crystal & symmetry & system & theory & remark & E$_{form}$ [eV atom⁻¹] \\
\hline
Cd$_2$AsSe$_4$F & P1 & - & r2SCAN+rVV10 & - & -0.74 \\
WBO$_4$ & I-4 & - & PBEsol & - & -1.96 \\
Na$_2$KH$_2$F & Amm2 & - & AM05 & doubtful: it includes the strain energy of another functional's geometry & -0.94 \\
KMgInS3 & Cmcm & - & vdW-DF3-opt2 & - & -1.09 \\
In$_5$MgSc$_6$ & Immm & - & r²SCAN & - & -0.47 \\
TaVMoS6 & P3m1 & - & mBEEF & doubtful: it includes the strain energy of another functional's geometry & -0.90 \\
Bi$_2$Ru & Pnnm & - & vdW-DF3-opt1 & - & 0.12 \\
Cs2NaDyCl6 & Fm-3m & - & r2SCAN+rVV10 & - & -2.54 \\
AlCuV$_4$C$_2$ & P-6m2 & - & r²SCAN & - & -0.43 \\
CuScSe$_2$ & P3m1 & - & HSE06 & - & -1.33 \\
Na2TlGaF6 & R3 & - & r²SCAN & - & -2.76 \\
Ni$_2$Li$_3$H$_7$ & I4/mmm & - & r²SCAN & - & -0.32 \\
Au2ZnIn3 & Pn-3m & - & MACE-MPA-0 (machine-learned potential) & - & -0.20 \\
AlCuRu$_2$ & Fm-3m & - & WC & doubtful: it includes the strain energy of another functional's geometry & -0.05 \\
HgMgGe$_2$As$_4$ & I-4 & - & PBEsol+D3 & doubtful: it includes the strain energy of another functional's geometry & -0.11 \\
ZnAuRuV & F-43m & - & HSE06 & - & -0.15 \\
TbSeI & Pmmn & - & r2SCAN+rVV10 & - & -1.95 \\
NaTiF5 & C2/c & - & r²SCAN & - & -3.52 \\
Ru$_4$MnCr & Amm2 & - & r²SCAN & - & 0.04 \\
Sn$_2$LaTlCl$_8$ & P-1 & - & r2SCAN+rVV10 & - & -1.69 \\
Zn$_4$Au$_6$Ag & I-42m & - & r²SCAN & - & -0.10 \\
Bi$_2$K$_2$RbCs$_3$ & P3m1 & - & r²SCAN & - & -0.51 \\
Hf$_{0.938}$Nb$_{0.062}$O$_2$ & P2$_1$/c & random substitutional alloy & r²SCAN & - & -3.73 \\
CsV2As2 & I4/mmm & - & r²SCAN & - & -0.58 \\